Simulation summary

According to r²SCAN+U+rVV10, CaCl₆MnRb₂ (space group Fm3̄m, No. 225) has a position of the highest-frequency peak in the chlorine NQR spectrum of 5.87 MHz.
According to DFT (LDA), Cd2Mg3STe4 (space group R3m) (remark: doubtful: it includes the strain energy of another functional's geometry) has an E_form of -0.67 eV/atom.
At the r²SCAN + spin-orbit coupling level, LaTe₂ (space group P4/nmm, No. 129) (remark: The undoped crystal's own electrons and holes change the coefficient by 10 μV/K or more up to 10²⁰ per cm³ at 300 K, up to 10²¹ at 600 K and up to 10²¹ at 900 K, and the second set's often at heavier doping and lower temperature too. Those values hang on the overlap, and on giving electrons and holes the same relaxation time. r2SCAN can close a real gap) shows a S_undoped(600 K) with DOS scattering of 12 μV/K and a S_undoped(900 K) with DOS scattering of 15 μV/K.
At the DFT (r2SCAN) level, KCu4Se3 (space group P4/mmm) shows an average Bader volume of K of 20.8 Å^3, an average Bader volume of Cu of 13.6 Å^3 and an average Bader volume of Se of 26.8 Å^3.
According to DFT (r2SCAN), BaBi₂Zn (space group I4/mmm, No. 139) has an incompressibility of 36 GPa.
At the DFT (r2SCAN) level, AgCaGe₂Ni (space group I4̄m2, No. 119) shows a (Vxx − Vyy)/Vzz at the Ag site of 0.00, an EFG tensor eigenvalue Vzz for Ge of 4.87 ×10²¹ V/m², a (Vxx − Vyy)/Vzz at the Ge site of 0.58, a magnitude of CQ(Ge) of 23.1 MHz and a position of the highest-frequency peak in the germanium NQR spectrum of 3.74 MHz.
According to hybrid DFT (HSE06), Cl₈In₃K₃Mg (space group R3̄m, No. 166) has a theoretical electronic band gap of 4.03 eV.
According to DFT (r2SCAN), CrMo₄Nb (space group P4/mmm, No. 123) has a R at λ = 450 nm of 57 %, a R at λ = 550 nm of 61 %, a R at λ = 633 nm of 62 % and a R at λ = 650 nm of 63 %.
According to r²SCAN+rVV10, non-crystalline aluminum zirconium lanthanum oxynitride (Zr/(Al+Zr+La) = 0.31, La/(Al+Zr+La) = 0.21, N/(N+O) = 0.13) (remark: a learned potential made the glass) has an amorphous limit of thermal conductivity (Cahill–Pohl) at 300 K of 1.1 W/m·K, a Cahill minimum lattice thermal conductivity κ_min at high temperature of 1.2 W/m·K, a longitudinal acoustic velocity of 6.00 km/s and a shear wave velocity of 3.09 km/s.
According to r²SCAN+rVV10, I-42d AgInSe2(101) on P42/ncm AuBr(001) has a work of separation W_sep of 0.17 J/m2, a shortest interatomic distance across the interface of 3.29 Å and a potential step due to the interface dipole of 0.11 eV.
According to r²SCAN + spin-orbit coupling, B₂BaBe₂O₆ (space group C2/c, No. 15) has a valence-band spin splitting Δv of 0.00 meV, a VB spin-splitting coefficient α of 0.00 eV Å, a magnitude of the conduction-band spin splitting of 0.00 meV and a conduction-band spin-splitting coefficient α of 0.00 eV Å.
At the r²SCAN with HSE06 band edges level, interstitial Li in Rh2O3 (space group Pbcn) (in the growth that favours it most) shows a defect formation energy at the valence band maximum (q = +1) of 1.50 eV and a defect formation energy at the valence band maximum (q = 0) of 3.98 eV.
According to r²SCAN+U, Co₂O₈Zn₅ (space group Cm, No. 8) has a magnetic moment of 0.00 μ_B/atom.
According to hybrid DFT (HSE06), Ti_Zr in non-crystalline Zr–O (33.3 at.% Zr and 66.7 at.% O) (mean over sites) (remark: this method failed its lab check; a learned potential made the glass) has a (+/0) donor level above the valence band of 0.87 eV, a (+/0) donor level below the conduction band of 4.34 eV, a (0/-) acceptor level above the valence band of 3.61 eV, a (0/-) acceptor level below the conduction band of 1.60 eV, a (-/2-) double acceptor level above the valence band of 4.77 eV and a (-/2-) double acceptor level below the conduction band of 0.44 eV.
At the r²SCAN+rVV10 level, C13H13ClFNO6 (space group P21) shows a magnitude of CQ(Cl) of 68.9 MHz, a position of the highest-frequency peak in the chlorine NQR spectrum of 34.5 MHz, an EFG tensor eigenvalue Vzz for F of 29.3 ×10²¹ V/m² and a (Vxx − Vyy)/Vzz at the F site of 0.01.
According to r²SCAN+rVV10, Al₂Cl₈RbTl (space group R3̄, No. 148) has an EFG tensor eigenvalue Vzz for Al of -0.196 ×10²¹ V/m², a (Vxx − Vyy)/Vzz at the Al site of 0.00, a magnitude of CQ(Al) of 0.694 MHz and a position of the highest-frequency peak in the aluminum NQR spectrum of 0.208 MHz.
At the DFT (r2SCAN) level, MoNbTaW (space group F4̄3m, No. 216) shows an E_form of -0.11 eV/atom.
At the r²SCAN+U level, Ba₂Cr₇Ga₂O₂₂Sn₂Zn₂ (space group P3̄m1, No. 164) (at 300 K) (remark: metallic, and in good metals electrons carry most of the heat; the lattice part leaves out scattering by electrons, so may be too high) shows a phononic part of the thermal conductivity for heat flow along the crystallographic a axis of 7.2 W/m·K, a κ_lat (b axis) of 7.2 W/m·K and a c-axis phonon thermal conductivity kph of 3.1 W/m·K.
At the r²SCAN + spin-orbit coupling level, Ag3CuS2 (space group I41/a) (remark: The undoped crystal's own electrons and holes change the coefficient by 10 μV/K or more up to 10¹⁸ per cm³ at 900 K, and the second set's often at heavier doping and lower temperature too. Those values hang on the gap, and on giving electrons and holes the same relaxation time. r2SCAN usually makes a gap too narrow. HSE06 gives these bands a gap of 1.94 eV) shows an undoped thermopower at 900 K with ∇T along a of -518 μV/K and a Seebeck tensor component Scc at 900 K without doping of -561 μV/K.
According to r²SCAN-L, Bi substituting for Nb (site 2 of 2) in Nb2TiSiC4 (space group P3m1) (1 in 8) has an electronic density of states near the Fermi level (within about 0.4 eV) of 0.412 states/eV per atom.
According to DFT-PBEsol, ZrSi2C3 (space group Imm2) (-3.6% biaxial strain in the (100) plane, other dimensions held) has an energy relative to the unstrained structure of 51.65 meV/atom and an average of the two in-plane principal stresses (tension taken as positive) of -20.36 GPa.
At the DFT (r2SCAN) level, Be₂MgSe₃ (space group Cc, No. 9) (remark: signs depend on the cell's orientation) shows a piezoelectric strain tensor component d11 of 0.1 pC/N, a piezoelectric strain tensor component d12 of -0.6 pC/N, a piezoelectric strain tensor component d13 of 0.5 pC/N, a piezoelectric strain tensor component d15 of -1.3 pC/N, a piezoelectric strain tensor component d24 of -1.6 pC/N and a piezoelectric strain tensor component d26 of -0.7 pC/N.
According to DFT (r2SCAN), Fe₁₅Ti₂Y₂ (space group R3̄m, No. 166) has an Y 4d orbital occupancy per atom of 2.3, an occupied Y 4d band centre relative to EF of -2.21 eV, a Ti 3d orbital occupancy per atom of 3.0, an occupied Ti 3d band centre relative to EF of -2.01 eV, a Fe 3d orbital occupancy per atom of 6.7 and an occupied Fe 3d band centre relative to EF of -2.52 eV.
According to DFT (r2SCAN), AlCa₂Ga₃Ir₄ (space group P4̄m2, No. 115) has a shear modulus of 36.2 GPa, a Young's modulus (Y) of 99.5 GPa, a Poisson ratio (ν) of 0.37, a density of 9.95 g/cm3, a bulk modulus −V(∂P/∂V) of 131 GPa and a universal anisotropic index of 0.24.